DFT (LDA) predicts that Tl2OsBr6 (Fm-3m, #225) (remark: another spin order may be lower) has a net moment per formula unit of 1.83 μB.

DFT (LDA) predicts that OsPd8 (I4/mmm, #139) has a net moment per formula unit of 0.00 μB.

DFT (r2SCAN) predicts that CaMg2AlN3 (P6_3/mmc, #194) has a net moment per formula unit of 0.00 μB.

DFT (r2SCAN) gives LaMgCu (P-62m, #189) a net moment per formula unit of 0.00 μB.

DFT (r2SCAN) predicts that MoPt2-type WPt2 has a net moment per formula unit of 0.00 μB.

optB86b-vdW gives La2GeI2 (R-3m, #166) a net moment per formula unit of 0.00 μB.

DFT (LDA) gives MnCoSi (Pnma, #62) a net moment per formula unit of 2.84 μB.

r²SCAN+rVV10 gives Rb2AgYCl6 (Fm-3m) a net moment per formula unit of 0.00 μB.

r²SCAN+rVV10 predicts that MgInCl3 (Cmcm, #63) has a net moment per formula unit of 0.00 μB.

r²SCAN+D4 predicts that rhombohedral BiAlO3 has a net moment per formula unit of 0.00 μB.

r²SCAN+U gives Mg2MoO4 (P4_122, #91) a net moment per formula unit of 0.00 μB.

r²SCAN+rVV10 predicts that LiClO4·3H2O (P6_3mc, #186) has a net moment per formula unit of 0.00 μB.

DFT (PBE) predicts that ThFe4P12 (Im-3) has a net moment per formula unit of 0.00 μB.

DFT (PBE) predicts that Cr4CN3 (Cmmm) (remark: another spin order may be lower) has a net moment per formula unit of 6.73 μB.

r²SCAN+rVV10 gives RaPb2F6 (Immm, #71) a net moment per formula unit of 0.00 μB.

r²SCAN+rVV10 predicts that Ga12SbAs4P7 (Cm, #8) has a net moment per formula unit of 0.00 μB.